DFT results

Crystal  Space group  experiment  Method  Remark  Result
Cu3MgScSe4  P-43m, cubic  -  r²SCAN  -  energy above hull 96 meV/atom; cohesive energy 3.92 eV/atom; density 4.86 g/cm³
Ra2UHfO6  Fm-3m, cubic  -  r²SCAN+U  -  energy above hull 2 meV/atom; density 9.70 g/cm³
silica (SiO2)  P2_1/c, monoclinic  SiO2 (amorphous, fused quartz glass): density 2.2 g/cm³ (293 K); SiO2 (quartz, P3121): cohesive energy 434 kcal/mol  r²SCAN  -  energy above hull 9 meV/atom; cohesive energy 6.46 eV/atom; density 2.36 g/cm³
BaNpO2(PO4)·H2O  P21/c  -  r²SCAN+U  -  energy above hull 0.0 meV/atom; density 5.50 g/cm³
Li2AgNpCl8  P-1  -  r²SCAN+rVV10  -  energy above hull 34 meV/atom; cohesive energy 3.55 eV/atom; density 3.57 g/cm³; formation energy with spin-orbit coupling -1.734 eV/atom
Eu2PdH4  Pnma, orthorhombic  -  r²SCAN  -  energy above hull 26 meV/atom; cohesive energy 3.18 eV/atom; density 7.24 g/cm³
PbEuI4  C2/m, monoclinic  -  r²SCAN+rVV10  -  energy above hull 4 meV/atom; cohesive energy 3.18 eV/atom; density 5.58 g/cm³; formation energy with spin-orbit coupling -1.235 eV/atom
Cu2TiSe3  P21/m  -  r²SCAN+rVV10  -  energy above hull 32 meV/atom; cohesive energy 4.28 eV/atom; density 5.65 g/cm³
BaPdO(AsO4)  C2/c, monoclinic  -  r²SCAN  -  energy above hull 76 meV/atom; cohesive energy 4.55 eV/atom; density 5.37 g/cm³
Cs3LiPa2Se6  C2/m, monoclinic  -  r²SCAN+rVV10  -  energy above hull 18 meV/atom; cohesive energy 4.44 eV/atom; density 5.65 g/cm³; formation energy with spin-orbit coupling -1.618 eV/atom
SmHCl2  R3m, rhombohedral  -  r²SCAN+rVV10  4f levels left out  energy above hull 0.0 meV/atom; density 4.48 g/cm³
Rb2Pa2NpSe6  C2/m  -  r²SCAN+rVV10  -  energy above hull 42 meV/atom; cohesive energy 4.97 eV/atom; density 5.93 g/cm³; formation energy with spin-orbit coupling -1.617 eV/atom
AgInS2  R3m  AgInS2 (chalcopyrite, I-42d): density 5 g/cm³ (low-temperature form)  r²SCAN  -  energy above hull 59 meV/atom; cohesive energy 3.31 eV/atom; density 5.43 g/cm³
KBC4N4  I4_1/a, tetragonal  density 1.479 g/cm³ (tetragonal, calculated from X-ray cell)  r²SCAN  -  energy above hull 403 meV/atom; cohesive energy 5.69 eV/atom; density 1.48 g/cm³
Ca2MnNpO6  R-3, rhombohedral  -  r²SCAN+U  -  energy above hull 53 meV/atom; density 5.86 g/cm³; formation energy with spin-orbit coupling -3.117 eV/atom
C17H11N5O2  P-1, triclinic  -  r²SCAN+rVV10  -  energy above hull 351 meV/atom; cohesive energy 5.28 eV/atom; density 1.59 g/cm³
Ni(ClO4)2  R-3  -  r²SCAN+rVV10  -  energy above hull 164 meV/atom; cohesive energy 2.95 eV/atom; density 3.16 g/cm³
Ra3MgTaNbO9  P3m1, trigonal  -  r²SCAN  -  energy above hull 0.0 meV/atom; cohesive energy 6.23 eV/atom; density 8.67 g/cm³; formation energy with spin-orbit coupling -3.162 eV/atom
Cs2VSe2S  C2/m  -  r²SCAN+rVV10  -  energy above hull 9 meV/atom; cohesive energy 3.84 eV/atom; density 3.97 g/cm³
NiSeO2  P1, triclinic  -  r²SCAN+U  -  energy above hull 266 meV/atom; density 4.78 g/cm³
MgScInCl6  P-31c, trigonal  -  r²SCAN+rVV10  -  energy above hull 16 meV/atom; cohesive energy 3.91 eV/atom; density 2.66 g/cm³
C16H11N3O2  P-1, triclinic  -  r²SCAN+rVV10  -  energy above hull 285 meV/atom; cohesive energy 5.32 eV/atom; density 1.50 g/cm³
Li2Mn3AlO8  C2/m, monoclinic  -  r²SCAN+U  -  energy above hull 1 meV/atom; density 4.08 g/cm³
LaAgTeSe  P2_1/c, monoclinic  -  r²SCAN+rVV10  -  energy above hull 0.0 meV/atom; cohesive energy 4.57 eV/atom; density 7.09 g/cm³; formation energy with spin-orbit coupling -1.414 eV/atom
Y2Ti2SiO9  C2/m  -  r²SCAN  -  energy above hull 45 meV/atom; cohesive energy 6.90 eV/atom; density 4.59 g/cm³
La4Au3O4Cl  Amm2, orthorhombic  -  r²SCAN  -  energy above hull 30 meV/atom; cohesive energy 5.87 eV/atom; density 8.35 g/cm³; formation energy with spin-orbit coupling -2.632 eV/atom
Fr4FeSbCl12  P4/mmm, tetragonal  -  r²SCAN+U+rVV10  -  energy above hull 0.0 meV/atom; density 4.45 g/cm³; formation energy with spin-orbit coupling -1.606 eV/atom
LiAuGa2Te4  I-4, tetragonal  -  r²SCAN+rVV10  -  energy above hull 24 meV/atom; cohesive energy 3.16 eV/atom; density 6.04 g/cm³; formation energy with spin-orbit coupling -0.456 eV/atom
CuSc5Te8  F-43m, cubic  -  r²SCAN+rVV10  -  energy above hull 70 meV/atom; cohesive energy 4.46 eV/atom; density 5.13 g/cm³; formation energy with spin-orbit coupling -1.215 eV/atom
NiMn5Cl12  C2/m  -  r²SCAN+U+rVV10  -  energy above hull 5 meV/atom; density 3.13 g/cm³
Zr2NiPdSn2  Pm, monoclinic  -  r²SCAN  -  energy above hull 11 meV/atom; cohesive energy 5.24 eV/atom; density 7.99 g/cm³; formation energy with spin-orbit coupling -0.797 eV/atom
C17H11N3O3  P2_1, monoclinic  -  r²SCAN+rVV10  -  energy above hull 279 meV/atom; cohesive energy 5.38 eV/atom; density 1.61 g/cm³